Simulation summary

PdCsTe<sub>2</sub> in Cmce, orthorhombic, temperature: 300; r2SCAN+rVV10; κ<sub>ph</sub> ∥ c (300 K, BTE, r2SCAN): 0.42 W/mK